Simulation summary

Ag2PbOsCl8 in P2/m
functional: r2SCAN+rVV10
states at the Fermi level per eV per atom of its element (Ag 4d): 0.083
states at the Fermi level per eV per atom of its element (Pb 6s): 0.031
states at the Fermi level per eV per atom of its element (Pb 6p): 0.029
states at the Fermi level per eV per atom of its element (Os 5d): 1.68
states at the Fermi level per eV per atom of its element (Cl 3p): 0.11

WCo in P63/mmc
functional: DFT-r2SCAN
states at the Fermi level per eV per atom of its element (W 5d): 0.44
states at the Fermi level per eV per atom of its element (Co 3d): 0.58

Mn17Fe12 in I-43m
functional: DFT-r2SCAN
states at the Fermi level per eV per atom of its element (Mn 3d): 0.41
states at the Fermi level per eV per atom of its element (Fe 3d): 0.49

LaCo2SiC in Cmcm
functional: DFT-r2SCAN
states at the Fermi level per eV per atom of its element (La 5d): 0.22
states at the Fermi level per eV per atom of its element (La 4f): 0.043
states at the Fermi level per eV per atom of its element (Co 3d): 0.50
states at the Fermi level per eV per atom of its element (Si 3p): 0.13
states at the Fermi level per eV per atom of its element (C 2p): 0.17

Mg8Ag2In in Imm2
functional: DFT-r2SCAN
states at the Fermi level per eV per atom of its element (Ag 4d): 0.021
states at the Fermi level per eV per atom of its element (In 5s): 0.059
states at the Fermi level per eV per atom of its element (In 5p): 0.48

MgRhSn in P4/nmm
functional: DFT-r2SCAN
states at the Fermi level per eV per atom of its element (Rh 4d): 0.69
states at the Fermi level per eV per atom of its element (Sn 5s): 0.052
states at the Fermi level per eV per atom of its element (Sn 5p): 0.68

Pt7GaGe2Bi2 in I4/mmm
functional: DFT-r2SCAN
states at the Fermi level per eV per atom of its element (Bi 6p): 0.49

La2Ru12As7 in P-6
functional: DFT-r2SCAN
states at the Fermi level per eV per atom of its element (La 5d): 0.31
states at the Fermi level per eV per atom of its element (La 4f): 0.067
states at the Fermi level per eV per atom of its element (Ru 4d): 0.59
states at the Fermi level per eV per atom of its element (As 4s): 0.026
states at the Fermi level per eV per atom of its element (As 4p): 0.12

Ca2Pt4AlSi3 in P-4m2
functional: DFT-r2SCAN
states at the Fermi level per eV per atom of its element (Ca 3d): 0.43
states at the Fermi level per eV per atom of its element (Pt 5d): 0.40
states at the Fermi level per eV per atom of its element (Al 3p): 0.43
states at the Fermi level per eV per atom of its element (Si 3p): 0.49

Cr3MnPt12 in P4/mmm
functional: DFT-r2SCAN
states at the Fermi level per eV per atom of its element (Cr 3d): 1.36
states at the Fermi level per eV per atom of its element (Mn 3d): 0.18
states at the Fermi level per eV per atom of its element (Pt 5d): 0.98

In3Sn in I4/mmm
functional: DFT-r2SCAN
states at the Fermi level per eV per atom of its element (In 5s): 0.14
states at the Fermi level per eV per atom of its element (In 5p): 0.26
states at the Fermi level per eV per atom of its element (Sn 5s): 0.076
states at the Fermi level per eV per atom of its element (Sn 5p): 0.46

W2Ir3Ga in P4/mmm
functional: DFT-r2SCAN
states at the Fermi level per eV per atom of its element (W 5d): 0.46
states at the Fermi level per eV per atom of its element (Ir 5d): 0.22
states at the Fermi level per eV per atom of its element (Ga 4s): 0.006
states at the Fermi level per eV per atom of its element (Ga 4p): 0.097

Ti2MnPt3 in P4/mmm
functional: DFT-r2SCAN
states at the Fermi level per eV per atom of its element (Ti 3d): 0.75
states at the Fermi level per eV per atom of its element (Mn 3d): 0.16
states at the Fermi level per eV per atom of its element (Pt 5d): 0.15

Pt2GaSe3 in P-3m1
functional: r2SCAN+rVV10
states at the Fermi level per eV per atom of its element (Pt 5d): 0.17
states at the Fermi level per eV per atom of its element (Ga 4s): 0.078
states at the Fermi level per eV per atom of its element (Ga 4p): 0.30
states at the Fermi level per eV per atom of its element (Se 4p): 0.14

Gd2Co2Hg in Cmmm
functional: DFT-r2SCAN
states at the Fermi level per eV per atom of its element (Gd 5d): 0.61
states at the Fermi level per eV per atom of its element (Gd 4f): 0.027
states at the Fermi level per eV per atom of its element (Co 3d): 0.63
states at the Fermi level per eV per atom of its element (Hg 5d): 0.022

Mg12Pd5Ga2 in C2/m
functional: DFT-r2SCAN
states at the Fermi level per eV per atom of its element (Pd 4d): 0.14
states at the Fermi level per eV per atom of its element (Ga 4s): 0.057
states at the Fermi level per eV per atom of its element (Ga 4p): 0.59

type-I clathrate Ba4Si23
functional: DFT-r2SCAN
states at the Fermi level per eV per atom of its element (Ba 5d): 1.03
states at the Fermi level per eV per atom of its element (Si 3p): 0.36

Hf4ZnC2P in P-6m2
functional: DFT-r2SCAN
states at the Fermi level per eV per atom of its element (Hf 5d): 0.62
states at the Fermi level per eV per atom of its element (Zn 3d): 0.023
states at the Fermi level per eV per atom of its element (C 2p): 0.11
states at the Fermi level per eV per atom of its element (P 3p): 0.22

PrCo8P5 in Pmmn
functional: DFT-r2SCAN
states at the Fermi level per eV per atom of its element (Pr 5d): 0.26
states at the Fermi level per eV per atom of its element (Co 3d): 0.59
states at the Fermi level per eV per atom of its element (P 3p): 0.13

SrLa3Pt8 in R3m
functional: DFT-r2SCAN
states at the Fermi level per eV per atom of its element (Sr 4d): 0.26
states at the Fermi level per eV per atom of its element (La 5d): 0.44
states at the Fermi level per eV per atom of its element (La 4f): 0.072
states at the Fermi level per eV per atom of its element (Pt 5d): 0.32

Sc4Pd2AuZn in R-3m
functional: DFT-r2SCAN
states at the Fermi level per eV per atom of its element (Sc 3d): 0.76
states at the Fermi level per eV per atom of its element (Pd 4d): 0.20
states at the Fermi level per eV per atom of its element (Au 5d): 0.11
states at the Fermi level per eV per atom of its element (Zn 3d): 0.012

Y4Mo2Ga3C3 in C2/c
functional: DFT-r2SCAN
states at the Fermi level per eV per atom of its element (Y 4d): 0.46
states at the Fermi level per eV per atom of its element (Mo 4d): 0.87
states at the Fermi level per eV per atom of its element (Ga 4s): 0.029
states at the Fermi level per eV per atom of its element (Ga 4p): 0.28
states at the Fermi level per eV per atom of its element (C 2p): 0.18

Sr3MgAu3 in C2/m
functional: DFT-r2SCAN
states at the Fermi level per eV per atom of its element (Sr 4d): 0.57
states at the Fermi level per eV per atom of its element (Au 5d): 0.036

Hf2IrGe in P2_1/m
functional: DFT-r2SCAN
states at the Fermi level per eV per atom of its element (Hf 5d): 0.84
states at the Fermi level per eV per atom of its element (Ir 5d): 0.30
states at the Fermi level per eV per atom of its element (Ge 4s): 0.014
states at the Fermi level per eV per atom of its element (Ge 4p): 0.29

Li2La3Pb4 in C2/m
functional: DFT-r2SCAN
states at the Fermi level per eV per atom of its element (La 5d): 0.77
states at the Fermi level per eV per atom of its element (La 4f): 0.060
states at the Fermi level per eV per atom of its element (Pb 6s): 0.016
states at the Fermi level per eV per atom of its element (Pb 6p): 0.28

Nb2PdS6 in C2/m
functional: r2SCAN+rVV10
states at the Fermi level per eV per atom of its element (Pd 4d): 0.063
states at the Fermi level per eV per atom of its element (Nb 4d): 0.33
states at the Fermi level per eV per atom of its element (S 3p): 0.078

Ni13In9 in C2/m
functional: DFT-r2SCAN
states at the Fermi level per eV per atom of its element (Ni 3d): 0.60
states at the Fermi level per eV per atom of its element (In 5s): 0.047
states at the Fermi level per eV per atom of its element (In 5p): 0.29

Sr2Pd3In in R-3m
functional: DFT-r2SCAN
states at the Fermi level per eV per atom of its element (Sr 4d): 0.29
states at the Fermi level per eV per atom of its element (Pd 4d): 0.19
states at the Fermi level per eV per atom of its element (In 5s): 0.041
states at the Fermi level per eV per atom of its element (In 5p): 0.85

Sc4AlC2S in P-6m2
functional: DFT-r2SCAN
states at the Fermi level per eV per atom of its element (Sc 3d): 0.27
states at the Fermi level per eV per atom of its element (Al 3p): 1.09
states at the Fermi level per eV per atom of its element (C 2p): 0.024
states at the Fermi level per eV per atom of its element (S 3p): 0.003

MgInGa2 in P4/mmm
functional: DFT-r2SCAN
states at the Fermi level per eV per atom of its element (In 5s): 0.11
states at the Fermi level per eV per atom of its element (In 5p): 0.26
states at the Fermi level per eV per atom of its element (Ga 4s): 0.12
states at the Fermi level per eV per atom of its element (Ga 4p): 0.31

SmNiSi2 in Cmcm
functional: DFT-r2SCAN
states at the Fermi level per eV per atom of its element (Sm 5d): 0.53
states at the Fermi level per eV per atom of its element (Ni 3d): 0.37
states at the Fermi level per eV per atom of its element (Si 3p): 0.21

CrNbSe5 in P2_1/m
functional: r2SCAN+rVV10
states at the Fermi level per eV per atom of its element (Cr 3d): 0.21
states at the Fermi level per eV per atom of its element (Nb 4d): 0.44
states at the Fermi level per eV per atom of its element (Se 4p): 0.18